Simulation summary

Task: estimate the r2SCAN result for CuRuO(AsO4) in P-1.
Answer: shear modulus 56.1 GPa, Young's modulus 148 GPa, Poisson ratio 0.32, density 5.95 g/cm³, hydrostatic bulk modulus 128 GPa and universal anisotropy index 0.90

Q: What does r2SCAN give for Ni2Ir in I4/mmm?
A: The mean Bader basin volume (Ni) is 10.4 Å³ and the mean Bader basin volume (Ir) is 15.2 Å³.

Q: What does r2SCAN+rVV10 give for a DyCl3(010)/Ge2Sb2Te5(0001) stack?
A: The work of separation is 0.202 J/m², the shortest distance across is 3.76 Å and the interface dipole is -0.0837 eV.

Q: What does r2SCAN give for Ca3Fe4Si4 in I-43m, #217?
A: The Curie Weiss temperature is 357 K.

Task: estimate the r2SCAN result for Ti3InC in Cmcm, #63.
Answer: resistivity times mean free path along worst axis 39.4 ×10⁻¹⁶ Ω m²

Task: estimate the r2SCAN result for the (01-1) surface of Bi6RuO12 in P-1 (ending in Bi over O and O).
Answer: tensile surface stress averaged over directions 0.4 N/m

Task: estimate the r2SCAN result for Sr3Al2N4 in Pnna, #52.
Answer: formation energy -1.2 eV/atom

Task: estimate the r2SCAN+rVV10 shifted to the HSE06 gap result for KSn3Cl7 in C2/m.
Answer: refractive index at 589 nm (at 17° from c) 2.18, refractive index at 589 nm (at 35° from a) 2.25 and refractive index at 589 nm (along b) 2.37

Task: estimate the PBEsol result for Mn2Pd4InBi in R-3m, #166.
Answer: transverse speed of sound in a polycrystal 1.383 km/s and elastic Debye temperature 183.9 K

Q: What does r2SCAN+rVV10 give for C2H4N8O2Rb2 in P21/c, #14?
A: The elastic constant (C46) is 0.7 GPa.

Task: estimate the r2SCAN+SOC result for Mg3Ru(100) surface in I4/mmm, #139 (slab thickness = 10.2 Å) (remark: doubtful: it includes the strain energy of another functional's geometry).
Answer: surface energy 1.1 J/m2

Q: What does r2SCAN give for FePt6Sn in P4/mmm, #123 (remark: metallic, and in good metals electrons carry most of the heat)?
A: The bulk over shear modulus is 3.14, the longitudinal sound speed is 4.29 km/s, the transverse sound speed is 2.03 km/s, the mean sound speed is 2.28 km/s, the Debye temperature is 273 K and the minimum lattice thermal conductivity is 0.75 W/(m K).